Computed values

At the HSE06 + spin-orbit coupling level, electron transport in Sr5CaTe6 (strontium calcium telluride) (C2/m) shows a largest ratio of power factor to scattering time at 300 K of 10 ×10¹⁰ W/(m K² s), a largest ratio of power factor to scattering time at 600 K of 27 ×10¹⁰ W/(m K² s) and a largest ratio of power factor to scattering time at 900 K of 47 ×10¹⁰ W/(m K² s).
According to HSE06 + spin-orbit coupling, holes in Cs2PSe5 (P-1) has a largest ratio of power factor to scattering time at 300 K of 5.5 ×10¹⁰ W/(m K² s), a largest ratio of power factor to scattering time at 600 K of 6.3 ×10¹⁰ W/(m K² s) and a largest ratio of power factor to scattering time at 900 K of 6.8 ×10¹⁰ W/(m K² s).
At the HSE06 + spin-orbit coupling level, electrons in SrAl2(P2O7)2 (P-1) shows a largest ratio of power factor to scattering time at 300 K of 3.2 ×10¹⁰ W/(m K² s), a largest ratio of power factor to scattering time at 600 K of 8.7 ×10¹⁰ W/(m K² s) and a largest ratio of power factor to scattering time at 900 K of 15 ×10¹⁰ W/(m K² s).
According to HSE06 + spin-orbit coupling, electron transport in KBe2BO3F2 (R-3c) has a largest ratio of power factor to scattering time at 300 K of 3.2 ×10¹⁰ W/(m K² s), a largest ratio of power factor to scattering time at 600 K of 9.6 ×10¹⁰ W/(m K² s) and a largest ratio of power factor to scattering time at 900 K of 18 ×10¹⁰ W/(m K² s).
At the HSE06 + spin-orbit coupling level, holes in the valence band of Ga2Ag2Te3Se (C2) shows a largest ratio of power factor to scattering time at 300 K of 5.3 ×10¹⁰ W/(m K² s), a largest ratio of power factor to scattering time at 600 K of 18 ×10¹⁰ W/(m K² s) and a largest ratio of power factor to scattering time at 900 K of 32 ×10¹⁰ W/(m K² s).
At the r²SCAN + spin-orbit coupling level, electron transport in Cs2Li14Pb3O14 (cesium lithium lead oxide) (Immm) shows a largest ratio of power factor to scattering time at 300 K of 3.2 ×10¹⁰ W/(m K² s), a largest ratio of power factor to scattering time at 600 K of 8.4 ×10¹⁰ W/(m K² s) and a largest ratio of power factor to scattering time at 900 K of 14 ×10¹⁰ W/(m K² s).
At the HSE06 + spin-orbit coupling level, holes in the valence band of LiK2BO3 (C2) (remark: The holes are so heavy that they may hop rather than move in bands, which the calculation assumes) shows a largest ratio of power factor to scattering time at 300 K of 9.5 ×10¹⁰ W/(m K² s), a largest ratio of power factor to scattering time at 600 K of 8.6 ×10¹⁰ W/(m K² s) and a largest ratio of power factor to scattering time at 900 K of 7.8 ×10¹⁰ W/(m K² s).
According to r²SCAN + spin-orbit coupling, electron transport in HgAg2GeTeSe3 (Cm) (remark: The undoped crystal's own electrons and holes change the coefficient by 10 μV/K or more up to 10¹⁸ per cm³ at 300 K, up to 10¹⁹ at 600 K and up to 10¹⁹ at 900 K, and the second set's often at heavier doping and lower temperature too. Those values hang on the gap, and on giving electrons and holes the same relaxation time. r2SCAN usually makes a gap too narrow. HSE06 gives these bands a gap of 0.35 eV) has a largest ratio of power factor to scattering time at 300 K of 3.5 ×10¹⁰ W/(m K² s), a largest ratio of power factor to scattering time at 600 K of 12 ×10¹⁰ W/(m K² s) and a largest ratio of power factor to scattering time at 900 K of 24 ×10¹⁰ W/(m K² s).
At the HSE06 + spin-orbit coupling level, electron transport in SrH4P2O6 (P-1) shows a largest ratio of power factor to scattering time at 300 K of 15 ×10¹⁰ W/(m K² s), a largest ratio of power factor to scattering time at 600 K of 25 ×10¹⁰ W/(m K² s) and a largest ratio of power factor to scattering time at 900 K of 27 ×10¹⁰ W/(m K² s).
At the r²SCAN + spin-orbit coupling level, holes in the valence band of Sn2S3 (tin sulfide) (P21/m) (remark: The undoped crystal's own electrons and holes change the coefficient by 10 μV/K or more up to 10¹⁸ per cm³ at 600 K and up to 10¹⁹ at 900 K, and the second set's often at heavier doping and lower temperature too. Those values, of which some even have their sign reversed, hang on the gap, and on giving electrons and holes the same relaxation time. r2SCAN usually makes a gap too narrow. HSE06 gives these bands a gap of 0.95 eV) shows a largest ratio of power factor to scattering time at 600 K of 15 ×10¹⁰ W/(m K² s) and a largest ratio of power factor to scattering time at 900 K of 26 ×10¹⁰ W/(m K² s).
At the HSE06 + spin-orbit coupling level, electron transport in SrYCuTe3 (strontium yttrium copper telluride) (Cmcm) shows a largest ratio of power factor to scattering time at 300 K of 3.6 ×10¹⁰ W/(m K² s), a largest ratio of power factor to scattering time at 600 K of 10 ×10¹⁰ W/(m K² s) and a largest ratio of power factor to scattering time at 900 K of 18 ×10¹⁰ W/(m K² s).
At the HSE06 + spin-orbit coupling level, electron transport in Bi2GeSe4 (R3m) shows a largest ratio of power factor to scattering time at 300 K of 8.8 ×10¹⁰ W/(m K² s), a largest ratio of power factor to scattering time at 600 K of 22 ×10¹⁰ W/(m K² s) and a largest ratio of power factor to scattering time at 900 K of 35 ×10¹⁰ W/(m K² s).
According to r²SCAN + spin-orbit coupling, holes in the valence band of hexagonal Ga2S3 has a largest ratio of power factor to scattering time at 300 K of 11 ×10¹⁰ W/(m K² s), a largest ratio of power factor to scattering time at 600 K of 18 ×10¹⁰ W/(m K² s) and a largest ratio of power factor to scattering time at 900 K of 20 ×10¹⁰ W/(m K² s).
According to HSE06 + spin-orbit coupling, holes in the valence band of ZnIn2SnP4 (zinc indium tin phosphide) (I-42m) has a maximum power factor per unit relaxation time (PF/τ) for Seebeck magnitudes ≥ 100 μV/K at 300 K of 13 ×10¹⁰ W/(m K² s).
At the HSE06 + spin-orbit coupling level, electrons in CaMg5Se6 (C2/m) shows a maximum power factor per unit relaxation time (PF/τ) for Seebeck magnitudes ≥ 100 μV/K at 300 K of 6.3 ×10¹⁰ W/(m K² s).
According to HSE06 + spin-orbit coupling, holes in the valence band of CsAlMo2O8 (cesium aluminum molybdenum oxide) (P-3m1) has a largest ratio of power factor to scattering time at 300 K of 7.4 ×10¹⁰ W/(m K² s), a largest ratio of power factor to scattering time at 600 K of 17 ×10¹⁰ W/(m K² s) and a largest ratio of power factor to scattering time at 900 K of 25 ×10¹⁰ W/(m K² s).